Calculated properties

DFT-r2SCAN predicts that tetragonal BTiN2Cl in #119 has a unit cell volume of 120.4 Å³, a number of formula units Z of 2 and a volume per atom of 12.04 Å³.
DFT-r2SCAN gives triclinic Tl2UO2(PO4)2 in #2 a unit cell volume (Z = 2) of 442.5 Å³.
DFT-r2SCAN predicts that tetragonal LaScTe in #129 has a unit cell volume of 168.7 Å³ and a number of atoms in the cell of 6.
PET-OMAD-S (machine-learned potential) gives trigonal TaTiSi2C4 in #156 a unit cell volume of 95.68 Å³ and a number of atoms in the cell of 8.
DFT-PBEsol predicts that orthorhombic FrAuS in #63 has a unit cell volume of 409.9 Å³ and a number of formula units Z of 4.
DFT-PBEsol gives zinc-blende indium monoantimonide in #216 a unit cell volume (8 atoms) of 277.6 Å³.
DFT-r2SCAN predicts that tetragonal InAl7 in #123 has a unit cell volume of 137.2 Å³, a number of formula units Z of 1 and a volume per atom of 17.16 Å³.
DFT-r2SCAN gives BaCrMoTe4 in P1 a unit cell volume (Z = 10) of 2222 Å³.
HSEsol gives BaMgZn2 in Amm2 a unit cell volume (8 atoms) of 214.9 Å³ and a volume per atom of 26.87 Å³.
DFT-PBE gives cubic SrMgDySbO6 in #216 a unit cell volume of 576.8 Å³, a number of formula units Z of 4 and a volume per atom of 14.42 Å³.
DFT-r2SCAN gives tetragonal perovskite PbVO3 a unit cell volume of 68.35 Å³, a number of formula units Z of 1 and a volume per atom of 13.67 Å³.
r2SCAN+D3(BJ) gives YIn2GaN4 in Cm a unit cell volume (16 atoms) of 239.7 Å³.